Calculated properties

ordered SnSe$_{0.2}$S$_{0.8}$ in #12; HSE06 with spin–orbit coupling; intrinsic Seebeck coefficient along the direction of highest electrical conductivity at 300 K -50 uV/K; intrinsic Seebeck coefficient along the direction of highest electrical conductivity at 600 K -28 uV/K; intrinsic Seebeck coefficient along the direction of highest electrical conductivity at 900 K -15 uV/K; 300 K undoped thermopower along the axis of second-highest σ -42 uV/K; 600 K undoped thermopower along the axis of second-highest σ -23 uV/K; 900 K undoped thermopower along the axis of second-highest σ -12 uV/K
BeZnSi2P4 in I-4; r²SCAN with spin–orbit coupling; S$_{undoped}$(900 K) -88 uV/K
Lu2Ta2O7 in Fd-3m; HSE06 with spin–orbit coupling; S$_{undoped}$(300 K) 41 uV/K; S$_{undoped}$(600 K) 26 uV/K; S$_{undoped}$(900 K) 36 uV/K
Ba$_{4}$Si$_{2}$Te$_{5}$Se$_{3}$ in #1; r²SCAN with spin–orbit coupling; intrinsic Seebeck coefficient along the direction of highest electrical conductivity at 900 K 392 uV/K; 900 K undoped thermopower along the axis of second-highest σ -805 uV/K; zero-doping Seebeck coefficient at 900 K in the third most conductive principal direction 460 uV/K
gallium(III) arsenide (GaAs) in #136; r²SCAN with spin–orbit coupling (remark: The undoped crystal's own electrons and holes change the coefficient by 10 μV/K or more up to 10¹⁸ per cm³ at 900 K, and the second set's often at heavier doping and lower temperature too. Those values hang on the gap, and on giving electrons and holes the same relaxation time. r2SCAN usually makes a gap too narrow. HSE06 gives these bands a gap of 1.24 eV); Seebeck coefficient along a at zero doping and T = 600 K -404 uV/K; Seebeck coefficient along a at zero doping and T = 900 K -294 uV/K; thermoelectric power of the undoped crystal parallel to the c axis at 600 K -384 uV/K; thermoelectric power of the undoped crystal parallel to the c axis at 900 K -290 uV/K
AuNa$_{2}$As in #63; r²SCAN with spin–orbit coupling (remark: The undoped crystal's own electrons and holes change the coefficient by 10 μV/K or more up to 10¹⁹ per cm³ at 600 K and up to 10¹⁹ at 900 K, and the second set's often at heavier doping and lower temperature too. Those values, of which some even have their sign reversed, hang on the gap, and on giving electrons and holes the same relaxation time. r2SCAN usually makes a gap too narrow. HSE06 gives these bands a gap of 0.69 eV); S$_{undoped}$(300 K) -118 uV/K; S$_{undoped}$(600 K) -102 uV/K; S$_{undoped}$(900 K) -103 uV/K
SnHgCu$_{2}$Se$_{2}$S$_{2}$ in #42; HSE06 with spin–orbit coupling; thermoelectric power of the undoped crystal parallel to the c axis at 300 K -721 uV/K; thermoelectric power of the undoped crystal parallel to the c axis at 600 K -341 uV/K; thermoelectric power of the undoped crystal parallel to the c axis at 900 K -218 uV/K
Sn$_{4}$Sr$_{4}$O$_{11}$ in #6; r²SCAN with spin–orbit coupling (remark: The undoped crystal's own electrons and holes change the coefficient by 10 μV/K or more up to 10¹⁹ per cm³ at 600 K and up to 10²⁰ at 900 K, and the second set's often at heavier doping and lower temperature too. Those values, of which some even have their sign reversed, hang on the gap, and on giving electrons and holes the same relaxation time. r2SCAN usually makes a gap too narrow. HSE06 gives these bands a gap of 0.64 eV); zero-doping Seebeck coefficient at 300 K in the third most conductive principal direction -48 uV/K; zero-doping Seebeck coefficient at 600 K in the third most conductive principal direction -32 uV/K; zero-doping Seebeck coefficient at 900 K in the third most conductive principal direction -36 uV/K
Cu2ZnSiTe3S in Cm; HSE06 with spin–orbit coupling; S$_{undoped}$(600 K) -208 uV/K; S$_{undoped}$(900 K) -174 uV/K
PdSrF$_{4}$ in #140; r²SCAN with spin–orbit coupling (remark: The undoped crystal's own electrons and holes change the coefficient by 10 μV/K or more up to 10¹⁸ per cm³ at 900 K, and the second set's often at heavier doping and lower temperature too. Those values hang on the gap, and on giving electrons and holes the same relaxation time. r2SCAN usually makes a gap too narrow. HSE06 gives these bands a gap of 3.58 eV; The holes are so heavy that they may hop rather than move in bands, which the calculation assumes); S$_{undoped}$(900 K) -878 uV/K
In$_{3}$Hg$_{2}$Ag$_{3}$Te$_{8}$ in #81; r²SCAN with spin–orbit coupling (remark: The undoped crystal's own electrons and holes change the coefficient by 10 μV/K or more up to 10¹⁸ per cm³ at 300 K, up to 10¹⁹ at 600 K and up to 10¹⁹ at 900 K, and the second set's often at heavier doping and lower temperature too. Those values, of which some even have their sign reversed, hang on the gap, and on giving electrons and holes the same relaxation time. r2SCAN usually makes a gap too narrow. HSE06 gives these bands a gap of 0.48 eV); S$_{undoped}$(300 K) -158 uV/K; S$_{undoped}$(600 K) -102 uV/K; S$_{undoped}$(900 K) -88 uV/K
Tl2HgGeTe4 in I-42m; r²SCAN with spin–orbit coupling (remark: The undoped crystal's own electrons and holes change the coefficient by 10 μV/K or more up to 10¹⁹ per cm³ at 300 K, up to 10²⁰ at 600 K and up to 10²⁰ at 900 K, and the second set's often at heavier doping and lower temperature too. Those values, of which some even have their sign reversed, hang on the gap, and on giving electrons and holes the same relaxation time. r2SCAN usually makes a gap too narrow. HSE06 gives these bands a gap of 0.32 eV); S$_{undoped}$(300 K) -166 uV/K; S$_{undoped}$(600 K) -136 uV/K; S$_{undoped}$(900 K) -130 uV/K
weberite-type Ag$_{2}$Te$_{2}$O$_{7}$; HSE06 with spin–orbit coupling; S$_{undoped}$(600 K) -487 uV/K; S$_{undoped}$(900 K) -345 uV/K
Zn$_{2}$CaN$_{2}$ in #164; r²SCAN with spin–orbit coupling; S$_{undoped}$(600 K) -597 uV/K; S$_{undoped}$(900 K) -387 uV/K
AlAgTeSe in #9; r²SCAN with spin–orbit coupling; S$_{undoped}$(900 K) -716 uV/K
barium tantalum oxynitride (BaTaO$_{2}$N) in #123; r²SCAN with spin–orbit coupling (remark: The undoped crystal's own electrons and holes change the coefficient by 10 μV/K or more up to 10¹⁹ per cm³ at 900 K, and the second set's often at heavier doping and lower temperature too. Those values hang on the gap, and on giving electrons and holes the same relaxation time. r2SCAN usually makes a gap too narrow. HSE06 gives these bands a gap of 1.43 eV); S$_{undoped}$(300 K) 72 uV/K; S$_{undoped}$(600 K) 37 uV/K; S$_{undoped}$(900 K) -6 uV/K
In$_{3}$ZnAsSe$_{4}$ in #1; r²SCAN with spin–orbit coupling; S$_{undoped}$(600 K) -711 uV/K; S$_{undoped}$(900 K) -464 uV/K
AgCuCdGeSe4 in I-4; HSE06 with spin–orbit coupling; S$_{undoped}$(600 K) -472 uV/K; S$_{undoped}$(900 K) -303 uV/K
Ga$_{3}$In$_{2}$As$_{3}$S$_{3}$ in #25; r²SCAN with spin–orbit coupling; Seebeck coefficient along a at zero doping and T = 900 K -359 uV/K; Seebeck coefficient along b at zero doping and T = 900 K -749 uV/K; thermoelectric power of the undoped crystal parallel to the c axis at 900 K -676 uV/K
In$_{3}$Cs$_{2}$ in #139; HSE06 with spin–orbit coupling; Seebeck coefficient along a at zero doping and T = 300 K -261 uV/K; Seebeck coefficient along a at zero doping and T = 600 K -152 uV/K; Seebeck coefficient along a at zero doping and T = 900 K -111 uV/K; thermoelectric power of the undoped crystal parallel to the c axis at 300 K 82 uV/K; thermoelectric power of the undoped crystal parallel to the c axis at 600 K -175 uV/K; thermoelectric power of the undoped crystal parallel to the c axis at 900 K -220 uV/K
ordered Bi$_{2}$Te$_{2.5}$S$_{0.5}$ in #8; r²SCAN with spin–orbit coupling (remark: The undoped crystal's own electrons and holes change the coefficient by 10 μV/K or more up to 10¹⁹ per cm³ at 300 K, up to 10²⁰ at 600 K and up to 10²⁰ at 900 K, and the second set's often at heavier doping and lower temperature too. Those values, of which some even have their sign reversed, hang on the gap, and on giving electrons and holes the same relaxation time. r2SCAN usually makes a gap too narrow. HSE06 gives these bands a gap of 0.04 eV); S$_{undoped}$(300 K) -11 uV/K; S$_{undoped}$(600 K) -6 uV/K; S$_{undoped}$(900 K) -7 uV/K
SnIn$_{2}$Se in #122; r²SCAN with spin–orbit coupling (remark: The undoped crystal's own electrons and holes change the coefficient by 10 μV/K or more up to 10¹⁹ per cm³ at 300 K, up to 10²⁰ at 600 K and up to 10²⁰ at 900 K, and the second set's often at heavier doping and lower temperature too. Those values, of which some even have their sign reversed, hang on the gap, and on giving electrons and holes the same relaxation time. r2SCAN can close a real gap); S$_{undoped}$(300 K) -58 uV/K; S$_{undoped}$(600 K) -62 uV/K; S$_{undoped}$(900 K) -65 uV/K
AlIn$_{2}$AsSe$_{3}$ in #8; HSE06 with spin–orbit coupling; intrinsic Seebeck coefficient along the direction of highest electrical conductivity at 900 K -262 uV/K; 900 K undoped thermopower along the axis of second-highest σ -725 uV/K; zero-doping Seebeck coefficient at 900 K in the third most conductive principal direction -764 uV/K
La$_{3}$BO$_{3}$N$_{2}$ in #62; r²SCAN with spin–orbit coupling; Seebeck coefficient along a at zero doping and T = 900 K -808 uV/K; Seebeck coefficient along b at zero doping and T = 900 K -702 uV/K; thermoelectric power of the undoped crystal parallel to the c axis at 900 K -348 uV/K
ScY$_{2}$N$_{3}$ in #164; r²SCAN with spin–orbit coupling (remark: The undoped crystal's own electrons and holes change the coefficient by 10 μV/K or more up to 10¹⁹ per cm³ at 600 K and up to 10¹⁹ at 900 K, and the second set's often at heavier doping and lower temperature too. Those values, of which some even have their sign reversed, hang on the gap, and on giving electrons and holes the same relaxation time. r2SCAN usually makes a gap too narrow. HSE06 gives these bands a gap of 0.98 eV); Seebeck coefficient along a at zero doping and T = 300 K -372 uV/K; Seebeck coefficient along a at zero doping and T = 600 K -192 uV/K; Seebeck coefficient along a at zero doping and T = 900 K -132 uV/K; thermoelectric power of the undoped crystal parallel to the c axis at 300 K -360 uV/K; thermoelectric power of the undoped crystal parallel to the c axis at 600 K -208 uV/K; thermoelectric power of the undoped crystal parallel to the c axis at 900 K -149 uV/K
TlBiS2 in R-3m; HSE06 with spin–orbit coupling; S$_{undoped}$(300 K) -46 uV/K; S$_{undoped}$(600 K) -40 uV/K; S$_{undoped}$(900 K) -39 uV/K
SnZnSr in #194; r²SCAN with spin–orbit coupling (remark: The undoped crystal's own electrons and holes change the coefficient by 10 μV/K or more up to 10²⁰ per cm³ at 300 K, up to 10²⁰ at 600 K and up to 10²⁰ at 900 K, and the second set's often at heavier doping and lower temperature too. Those values, of which some even have their sign reversed, hang on the overlap, and on giving electrons and holes the same relaxation time. r2SCAN can close a real gap. HSE06 gives these bands no gap); Seebeck coefficient along a at zero doping and T = 300 K -9 uV/K; Seebeck coefficient along a at zero doping and T = 600 K -6 uV/K; Seebeck coefficient along a at zero doping and T = 900 K -2 uV/K; thermoelectric power of the undoped crystal parallel to the c axis at 300 K -82 uV/K; thermoelectric power of the undoped crystal parallel to the c axis at 600 K -113 uV/K; thermoelectric power of the undoped crystal parallel to the c axis at 900 K -130 uV/K
chalcopyrite magnesium silicon phosphide; r²SCAN with spin–orbit coupling; S$_{undoped}$(900 K) -466 uV/K
Ir$_{2}$BaB$_{2}$ in #139; r²SCAN with spin–orbit coupling (remark: The undoped crystal's own electrons and holes change the coefficient by 10 μV/K or more up to 10²¹ per cm³ at 300 K, up to 10²¹ at 600 K and up to 10²¹ at 900 K, and the second set's often at heavier doping and lower temperature too. Those values hang on the overlap, and on giving electrons and holes the same relaxation time. r2SCAN can close a real gap. HSE06 gives these bands no gap); Seebeck coefficient along a at zero doping and T = 300 K 10 uV/K; Seebeck coefficient along a at zero doping and T = 600 K 19 uV/K; Seebeck coefficient along a at zero doping and T = 900 K 23 uV/K; thermoelectric power of the undoped crystal parallel to the c axis at 300 K -11 uV/K; thermoelectric power of the undoped crystal parallel to the c axis at 600 K -24 uV/K; thermoelectric power of the undoped crystal parallel to the c axis at 900 K -37 uV/K
PtSnSe4 in P2/m; HSE06 with spin–orbit coupling; S$_{undoped}$(600 K) 93 uV/K; S$_{undoped}$(900 K) 37 uV/K
HgAg$_{2}$GeTe$_{2}$S$_{2}$ in #5; r²SCAN with spin–orbit coupling (remark: The undoped crystal's own electrons and holes change the coefficient by 10 μV/K or more up to 10¹⁹ per cm³ at 600 K and up to 10²⁰ at 900 K, and the second set's often at heavier doping and lower temperature too. Those values, of which some even have their sign reversed, hang on the gap, and on giving electrons and holes the same relaxation time. r2SCAN usually makes a gap too narrow. HSE06 gives these bands a gap of 0.75 eV); intrinsic Seebeck coefficient along the direction of highest electrical conductivity at 300 K -336 uV/K; intrinsic Seebeck coefficient along the direction of highest electrical conductivity at 600 K -193 uV/K; intrinsic Seebeck coefficient along the direction of highest electrical conductivity at 900 K -143 uV/K; 300 K undoped thermopower along the axis of second-highest σ -318 uV/K; 600 K undoped thermopower along the axis of second-highest σ -203 uV/K; 900 K undoped thermopower along the axis of second-highest σ -150 uV/K
CuBiO$_{2}$ in #11; r²SCAN with spin–orbit coupling (remark: The undoped crystal's own electrons and holes change the coefficient by 10 μV/K or more up to 10¹⁹ per cm³ at 900 K, and the second set's often at heavier doping and lower temperature too. Those values, of which some even have their sign reversed, hang on the gap, and on giving electrons and holes the same relaxation time. r2SCAN usually makes a gap too narrow. HSE06 gives these bands a gap of 1.75 eV); S$_{undoped}$(600 K) -504 uV/K; S$_{undoped}$(900 K) -370 uV/K